First-principles data

DFT-PBEsol run on AlSb (aluminum antimonide) in Cmcm, no. 63 finished: unit cell volume (8 atoms) = 183.9 Å³
PET-OMat-S (machine-learned potential) run on HgCuBrI in P3m1, no. 156 finished: unit cell volume (Z = 1) = 132.8 Å³
DFT-PBEsol run on CaLaNi2S6 in Fm-3m finished: unit cell volume (Z = 4) = 716.6 Å³
DFT-HSE06 run on intermetallic BeTiIrGa in F-43m, no. 216 finished: unit cell volume = 211.6 Å³, number of atoms in the cell = 16, volume per atom = 13.23 Å³
DFT-r2SCAN run on CdZn2SeTe2 in P3m1, no. 156 finished: unit cell volume (6 atoms) = 172.2 Å³
SevenNet-0 (machine-learned potential) run on Mn3PbGe2 (manganese lead germanide) in P6/mmm, no. 191 finished: unit cell volume (Z = 1) = 102.3 Å³
DFT-r2SCAN run on RbNa2AgF8 (rubidium sodium silver fluoride) in P-1, no. 2 finished: unit cell volume (12 atoms) = 184.4 Å³
DFT-PBEsol run on Ti3Nb2C2N3 in I4/mmm, no. 139 finished: unit cell volume (20 atoms) = 201.0 Å³, volume per atom = 10.05 Å³